monoclinic Sr2Bi2O5 (P21/c, no. 14) was studied in DFT (r2SCAN), where its Sr-projected mean phonon frequency equals 133 cm-1, its Bi-projected mean phonon frequency equals 113 cm-1 and its O-projected mean phonon frequency equals 339 cm-1.
Within r2SCAN+rVV10, TlPb2Cl5 (P21/c) is found to have a Tl-projected mean phonon frequency of 40 cm-1, a Pb-projected mean phonon frequency of 61 cm-1 and a Cl-projected mean phonon frequency of 137 cm-1.
cubic NbFeRuAl (F-43m, no. 216) was studied in DFT (r2SCAN), where its average phonon frequency equals 240 cm-1, its first-moment Debye temperature equals 461 K, its maximum phonon gap equals 31 cm-1, its zero-point energy equals 44.7 meV atom⁻¹ and its specific heat at constant volume at 298 K equals 0.320 J/(g K).
monoclinic K2Nb3O5Cl7 (C2/c, no. 15) was studied in DFT (r2SCAN), where its K-projected mean phonon frequency equals 68 cm-1, its Nb-projected mean phonon frequency equals 241 cm-1, its O-projected mean phonon frequency equals 420 cm-1 and its Cl-projected mean phonon frequency equals 161 cm-1.